Substitutional arsenic on the silicon site in V₆RhSi [Pm-3, No. 200] (1/4 substitution) was studied in DFT (PBEsol), where its substitution energy equals 0.3 eV.

Within r²SCAN+rVV10, the TaN(10-11) (P-62m)/trigonal BaSb₂O₆(10-12) interface is found to have a shortest distance across of 1.89 Å and an interface dipole of 0.22 eV.

NiAu₅Zn₆ [Immm, No. 71] was studied in r2SCAN meta-GGA, where its nearest neighbours (Ni–Zn) equals 2.54 Å and its nearest neighbours (Au–Zn) equals 2.63 Å.

Within r2SCAN meta-GGA, Li₂MoO₃ [C2/m, No. 12] is found to have a mean spins with what they induce (Mo) of 1.31 μB.

HfZr₂Ni [P4/mmm, No. 123] was studied in SevenNet-0 (machine-learned potential), where its formation energy equals -0.2 eV per atom.

Within r²SCAN+rVV10, a neutral vacancy on the tellurium sublattice in InGaTe₃ [Cc, No. 9] is found to have a change of the net moment by a vacancy of 0.00 μB.

Ba3CaAl8 [R3m] was studied in r2SCAN meta-GGA, where its nearest neighbours (Al–Al) equals 2.91 Å, its nearest neighbours (Ca–Al) equals 3.42 Å and its nearest neighbours (Ba–Al) equals 3.43 Å.

pekovite (SrSi₂B₂O₈) was studied in r2SCAN meta-GGA, where its electron Frohlich coupling equals 2.38, its electron polaron binding equals 184 meV, its electron polaron mass equals 0.84 m_e, its hole Frohlich coupling equals 14.1 and its mean longitudinal polar phonon equals 75 meV.

NaYbF₄ [P1, No. 1] was studied in r2SCAN meta-GGA, where its mean Bader charge (Na) equals 0.91 e, its mean Bader charge (Yb) equals 2.35 e and its mean Bader charge (F) equals -0.82 e.

Zr2ON2 [P1] was studied in r2SCAN meta-GGA, where its largest shear thickness coupling k2 equals 0.1 %, its largest clamped film e31f equals 0.19 C/m² and its largest harvesting figure equals 0.14 GPa.

LiPbMgCl₅ [C2/c, No. 15] was studied in r²SCAN+rVV10, where its energy above hull equals 60 meV/atom, its cohesive energy equals 3.49 eV/atom, its density equals 3.68 g/cm³ and its formation energy with spin-orbit coupling equals -1.815 eV/atom.

Rh₄PtZn₂Ga [P4/mmm, No. 123] was studied in r2SCAN meta-GGA, where its permittivity at 633 nm (ε1) equals -6.2 and its permittivity at 633 nm (ε2) equals 27.

Within r2SCAN meta-GGA, ZrPtAl [Pnma] is found to have an interband ε2 (0.5 eV) of 53, an interband ε2 (0.75 eV) of 45, an interband ε2 (1 eV) of 37, an interband ε2 (1.25 eV) of 35, an interband ε2 (1.5 eV) of 25 and an interband ε2 (2 eV) of 17.

Within r²SCAN+rVV10, Ba₂Cd₃In [Cm, No. 8] is found to have a density of 6.40 g/cm³, an energy above competing phases of 3 meV/atom, a cohesive energy of 2.29 eV/atom and a states at Fermi level of 0.63 per eV per atom.

K₂Er₂B₂SeO₁₀ [P2₁/c, No. 14] was studied in r2SCAN meta-GGA, where its volume equals 12 Å³ per atom.

Within r²SCAN with HSE06 band edges, a vacancy on the arsenic sublattice in ordered AlAs₀.₅P₀.₅ [P-4m2, No. 115] (remark: further charges may be stable) is found to have a zero phonon line (hole capture at charge 0) of 1.31 eV, a relaxation energy (hole capture at charge 0) of 0.53 eV, a mean phonon energy (hole capture at charge 0) of 27 meV, a lower bound on the Huang Rhys factor (hole capture at charge 0) of 19.4, a classical barrier to nonradiative capture (hole capture at charge 0) of 0.29 eV and an emission peak if radiative (hole capture at charge 0) of 0.79 eV.

MnAu₄ [Immm, No. 71] was studied in r2SCAN meta-GGA, where its mean interband ε2 from 800 to 2500 nm equals 20.

Na₂ThGeSe₄ [P2/m, No. 10] was studied in r²SCAN+rVV10, where its formation energy equals -1.3 eV per atom.

Within r2SCAN meta-GGA, NaNbS₂ [P6₃/mmc, No. 194] is found to have a rms displacement along one axis at 0 K (Na) of 0.064 Å, a rms displacement along one axis at 0 K (Nb) of 0.033 Å and a rms displacement along one axis at 0 K (S) of 0.046 Å.

NaW3Si6 [P4/mmm] was studied in r²SCAN+rVV10, where its volume equals 15 Å³ per atom.

Holes in Ga₂P₃O₉F₃ [P6₃/m, No. 176] was studied in HSE06 with spin–orbit coupling (remark: The holes are so heavy that they may hop rather than move in bands, which the calculation assumes), where its Seebeck coefficient at 600 K (doping 1e+18 per cm³) equals 847 μV/K, its Seebeck coefficient at 600 K (doping 1e+19 per cm³) equals 648 μV/K, its Seebeck coefficient at 600 K (doping 1e+20 per cm³) equals 450 μV/K and its Seebeck coefficient at 600 K (doping 1e+21 per cm³) equals 252 μV/K.

Within r2SCAN meta-GGA, Ti₂RuIr [Fm-3m, No. 225] is found to have a states at the Fermi level per eV per atom of its element (Ti 3d) of 1.00, a states at the Fermi level per eV per atom of its element (Ru 4d) of 0.86 and a states at the Fermi level per eV per atom of its element (Ir 5d) of 0.75.

Within r2SCAN meta-GGA, In₂SnTeO₈ [Cmmm, No. 65] is found to have a gap slope with pressure of 47.7 meV/GPa, a computed gap slope with log volume of -8.23 eV, a computed least direct gap slope with log volume of -8.23 eV and a hydrostatic bulk modulus of 172 GPa.

Ag₃Co₂Cl₈ [C2/m, No. 12] was studied in r²SCAN+U, where its states at the Fermi level equals 0.54 per eV per atom.

Within r2SCAN meta-GGA, Y₃NiPt₂Zn₃ [P-62m, No. 189] is found to have a wavelength (dip in reflectance) of 620 nm and a reflectance (dip in reflectance) of 47 %.

Within HSE06 hybrid DFT, In7Te10 [R32] (+1.5% biaxial strain in the (0001) plane) is found to have a computed band gap of 1.7 eV.

Within r²SCAN+U, Y3VO5(OH)3 [P21/m] is found to have a mean phonon frequency (Y) of 190 cm-1, a mean phonon frequency (V) of 382 cm-1, a mean phonon frequency (O) of 418 cm-1 and a mean phonon frequency (H) of 1634 cm-1.

Pd₅Ag₃ [Fmmm, No. 69] was studied in r2SCAN meta-GGA, where its shear modulus equals 48.6 GPa, its Young's modulus equals 132 GPa, its Poisson ratio equals 0.35, its density equals 11.3 g/cm³, its hydrostatic bulk modulus equals 151 GPa and its universal anisotropy index equals 1.1.

Within HSE06 with spin–orbit coupling, n-type carriers in Ca₄PNSe [Cmcm, No. 63] is found to have a highest power factor over relaxation time (with a coefficient of at least 100 microvolt per K, 900 K) of 14 ×10¹⁰ W/(m K² s).

A tellurium-on-tin antisite in ordered SnTe₀.₅S₁.₅ [C2/m, No. 12] (Wyckoff position 4g (0, 0.25, 0), chemical potential limit giving the lowest defect formation energy) was studied in r²SCAN+rVV10 with HSE06 band edges (remark: further charges may be stable), where its formation energy with Fermi level in mid gap equals 0.59 eV.

Sc₄Sb₄SeS₁₁ [P1, No. 1] was studied in r²SCANh, where its net magnetic moment equals 0.0 μB per atom.

Within r²SCAN+rVV10, SrUSn2S6 [R3] is found to have a computed band gap of 0.6 eV.